GGA-PBEsol predicts that Cr2ZnN [P63/mmc] has a maximum local magnetic moment of 0.71 Bohr magnetons, a μ_0M_s of 0.00 T, an abs((N_↑ − N_↓)/(N_↑ + N_↓)) at E_F of 0.00 % and an energy of the lowest non-ferromagnetic order relative to the ferromagnetic state of -6 meV per magnetic atom.

r²SCAN predicts that AuPt3 [R-3m, No. 166] has a maximum ρλ over the transport axes of 9.95 ×10⁻¹⁶ Ω m².

r²SCAN gives rhombohedral Al4C3 a Fröhlich binding energy for holes of 108 meV and an electron Fröhlich polaron binding energy of 53 meV.

r²SCAN gives σ-AlTa2 (at T = 300 K) a frequency at 50% cumulative lattice thermal conductivity of 73 cm⁻¹ and a frequency at 90% cumulative lattice thermal conductivity of 122 cm⁻¹.